{"compound": "Zr-terminated ZrB₂ (0001) covered by Bi (0001)", "method": "r2SCAN+rVV10", "work of separation W_sep [J/m^2]": 1.68, "wetting angle [degrees]": 0, "vertical distance across the interface [Å]": 2.53}
{"compound": "Na (100) grown on PaIr₃ (100)", "method": "r2SCAN+rVV10", "work of separation W_sep [J/m^2]": 2.03, "shortest nearest-neighbour distance across the interface [Å]": 2.88, "work function of Na minus that of PaIr₃ [eV]": -2.51}
{"compound": "CoGa₃ (100) grown on orthorhombic BaTiO₃ (100)", "method": "r2SCAN+rVV10", "remark": "this method failed a lab check: work of separation", "work of separation W_sep [J/m^2]": 1.68}
{"compound": "P63/mmc Mo2GaC(10-12) on R-3m PtCoO2(01-12)", "method": "r2SCAN+rVV10", "work of separation W_sep [J/m^2]": 2.41, "shortest nearest-neighbour distance across the interface [Å]": 2.02, "work function of Mo₂GaC minus that of PtCoO₂ [eV]": -0.972}
{"compound": "Sn (101) grown on Na₂Te (111)", "method": "r2SCAN+rVV10", "remark": "this method failed a lab check: work of separation", "work of separation W_sep [J/m^2]": 0.400}
{"compound": "SrGeO₃ (101̄) grown on TiO₂ (110) [P4₂/mnm]", "method": "r2SCAN+rVV10", "work of separation W_sep [J/m^2]": 0.90, "shortest nearest-neighbour distance across the interface [Å]": 1.87, "dipole potential step across the interface [eV]": -1.05}
{"compound": "CdSnP₂ (100) grown on MgGeAs₂ (001), coincidence cell 3", "method": "r2SCAN+rVV10", "ideal work of separation [J/m^2]": 2.24, "smallest atom-to-atom distance between the two slabs [Å]": 2.29}
{"compound": "BaAu₂O₄ (110) grown on CsCl (110)", "method": "r2SCAN+rVV10", "work of separation W_sep [J/m^2]": 0.489, "shortest nearest-neighbour distance across the interface [Å]": 2.36, "dipole potential step across the interface [eV]": 1.70}